Computed values

| compound | space group | system | functional | share of the lattice thermal conductivity that is tunnelling between modes at 300 K by the Boltzmann equation in a learned potential [%] | share of the heat-carrying phonons' scattering that is by four-phonon collisions at 300 K by the Boltzmann equation in a learned potential [%] | free path beyond which half of the heat is carried at 300 K by the Boltzmann equation in a learned potential [nm] | lattice thermal conductivity along a at 300 K by the Boltzmann equation in a learned potential [W/(m K)] | lattice thermal conductivity along b at 300 K by the Boltzmann equation in a learned potential [W/(m K)] | lattice thermal conductivity along c at 300 K by the Boltzmann equation in a learned potential [W/(m K)] |
|---|---|---|---|---|---|---|---|---|---|
| CsBa<sub>3</sub>VAs<sub>4</sub> | P-43n, no. 218 | temperature: 300 | Boltzmann equation in PET-MAD, on a structure that the potential relaxed and DFT didn't | 31.36 | 7.4 | 38.9 | 0.67 | 0.67 | 0.67 |